{"formula": "CaLaAgSi3", "sg": "Fmmm", "xc": "r2SCAN", "phonon energy at which the cumulative resistivity at 77 K reaches 50% of its total [meV]": 14}
{"formula": "orthorhombic GaV3C", "sg": "Cmcm, orthorhombic", "xc": "r2SCAN", "phonon energy at which the cumulative resistivity at 77 K reaches 50% of its total [meV]": 17}
{"formula": "cubic Ga3Lu", "sg": "Pm-3m, cubic", "xc": "r2SCAN", "phonon energy at which the cumulative resistivity at 77 K reaches 50% of its total [meV]": 12}
{"formula": "SrMg2Pd", "sg": "Cmcm", "xc": "r2SCAN", "phonon energy at which the cumulative resistivity at 77 K reaches 50% of its total [meV]": 10}
{"formula": "413 MAX phase Ti4AlN3", "xc": "r2SCAN", "phonon energy at which the cumulative resistivity at 77 K reaches 50% of its total [meV]": 27}
{"formula": "orthorhombic Zn3Cu3Rh2", "sg": "Pmmm, orthorhombic", "xc": "r2SCAN", "phonon energy at which the cumulative resistivity at 77 K reaches 50% of its total [meV]": 13}
{"formula": "orthorhombic AlCu", "sg": "Cmcm, orthorhombic", "xc": "r2SCAN", "phonon energy at which the cumulative resistivity at 77 K reaches 50% of its total [meV]": 11}
{"formula": "V6SnSb", "sg": "Pm-3", "xc": "PBEsol+SOC", "phonon energy at which the cumulative resistivity at 77 K reaches 50% of its total [meV]": 12}
{"formula": "tetragonal V2La3N6", "sg": "I4/mmm, tetragonal", "xc": "r2SCAN", "phonon energy at which the cumulative resistivity at 77 K reaches 50% of its total [meV]": 16}
{"formula": "tetragonal Pt5MgP", "sg": "P4/mmm, tetragonal", "xc": "PBEsol+SOC", "phonon energy at which the cumulative resistivity at 77 K reaches 50% of its total [meV]": 12}
{"formula": "orthorhombic Cu4Y3Si4", "sg": "Immm, orthorhombic", "xc": "r2SCAN", "phonon energy at which the cumulative resistivity at 77 K reaches 50% of its total [meV]": 14}
{"formula": "tetragonal Al9HfSc2", "sg": "P4/mmm, tetragonal", "xc": "PBEsol+SOC", "phonon energy at which the cumulative resistivity at 77 K reaches 50% of its total [meV]": 20}
{"formula": "orthorhombic Pd4Ho3Ge4", "sg": "Immm, orthorhombic", "xc": "r2SCAN", "phonon energy at which the cumulative resistivity at 77 K reaches 50% of its total [meV]": 11}
{"formula": "tetragonal SnAg3", "sg": "I4/mmm, tetragonal", "xc": "PBEsol+SOC", "phonon energy at which the cumulative resistivity at 77 K reaches 50% of its total [meV]": 9.1}
{"formula": "orthorhombic Pd5CaSi2", "sg": "Immm, orthorhombic", "xc": "r2SCAN", "phonon energy at which the cumulative resistivity at 77 K reaches 50% of its total [meV]": 10}
{"formula": "LaCuSb2", "sg": "P4/nmm", "xc": "PBEsol+SOC", "phonon energy at which the cumulative resistivity at 77 K reaches 50% of its total [meV]": 12}